We ran a learned potential, which relaxed it where DFT didn't on tetragonal LiRh<sub>4</sub>ZnP<sub>4</sub> (space group P4/mmm, tetragonal) and found that its volume, as a learned potential alone relaxes it is 14.47 Å³ per atom, its formation energy, as a learned potential alone relaxes it is -0.593 eV per atom and its energy above rivals, as a learned potential alone relaxes it is 126 meV per atom. When orthorhombic K<sub>2</sub>CdO<sub>2</sub> (space group Pbcn, orthorhombic) is calculated with DFT-r2SCAN, the calculated least direct gap is 1.87 eV. We ran DFT-r2SCAN on orthorhombic barium indium oxide (Ba<sub>2</sub>In<sub>2</sub>O<sub>5</sub>) (space group Ima2, orthorhombic) and found that its energy of formation is -2.3 eV/atom. When triclinic NiFeV<sub>2</sub>O<sub>8</sub> (space group P1, triclinic) is calculated with r2SCAN+U, the largest atomic moment is 3.94 μB, the magnetisation is 0.00 T and the lead of parallel spins over the best other order is -5.6 meV per magnetic atom.